DFT results

1. AuGaI4 [I-4]: r2SCAN shifted to the HSE06 gap + spin-orbit coupling refractive index for 589 nm light polarised normal to the c axis 2.44, index of refraction for c-polarized light (589 nm) 2.46
2. BaCa4Ag5 [P4/mmm]: r2SCAN modulus of rigidity 15.7 GPa, tensile modulus 41.1 GPa, Poisson's ratio σ 0.31, theoretical density 5.22 g/cc, bulk modulus −V(∂P/∂V) 36.6 GPa, universal anisotropy 0.10
3. C16H18N2O3 [P21]: r2SCAN+rVV10 electron occupation of the 2p subshell per carbon atom 2.8, occupied C 2p band centre relative to the VBM -5.32 eV, electron occupation of the 1s subshell per hydrogen atom 0.7, occupied H 1s band centre relative to the VBM -6.27 eV, electron occupation of the 2p subshell per oxygen atom 4.6, occupied O 2p band centre relative to the VBM -4.26 eV
4. LiNb10O18 (011) surface [P21/c], terminated by NbO4 over Nb: r2SCAN electron work function 4.04 eV